Calculated properties

Q: What does RPBE give for the (102) surface of tetragonal ZnIn₂SnAs₄ in I4̄2m, tetragonal (remark: on (102), C next to Sn, O to As and In)?
A: The DFT-RPBE CO₂ dissociation barrier starting from the gas-phase molecule is 2.031 eV and the RPBE transition-state energy for CO₂ dissociation is 2.03 eV.